Calculated properties

compound & symmetry & functional & result \\
\hline
CsLi$_{6}$BiO$_{6}$ & R$\bar{3}$m & r2SCAN & oxygen 2p occupation number per atom 5.3; mean energy of the filled oxygen 2p states measured from the valence band edge -1.32 eV \\
Gd2Re2C3 & C2/m & r2SCAN & carbon 2p band centre (filled states only, Fermi level at zero) -4.18 eV \\
CrIrO$_{4}$ & Cmmm & HSE06 & largest sphere-integrated Cr moment magnitude 2.29 μ_B; largest sphere-integrated Ir moment magnitude 0.74 μ_B; largest sphere-integrated O moment magnitude 0.18 μ_B \\
Tm$_{2}$Pt & Pnma & r2SCAN & maximum ρλ over the transport axes 39.2 ×10⁻¹⁶ Ω m² \\
NbPd$_{4}$Al$_{5}$ & P4/mmm & r2SCAN & hyperbolic window width 0.00 eV; mean interband ε″ (800–2500 nm) 33 \\
Al$_{4}$PAsSb$_{2}$ & P$\bar{4}$m2 & HSE06 & formation enthalpy -0.4 eV/atom \\
Mg4RuPtGe2 & P-6m2 & r2SCAN & real part ε$_{1}$ of the complex permittivity for 633 nm light 3.8; imaginary dielectric function ε$_{2}$(633 nm) 15 \\
ScZr$_{4}$Te$_{8}$ & R$\bar{3}$m & r2SCAN+rVV10 & reflectivity at 450 nm 25 %; reflectivity at 550 nm 27 %; reflectivity at 633 nm 39 %; reflectivity at 650 nm 41 % \\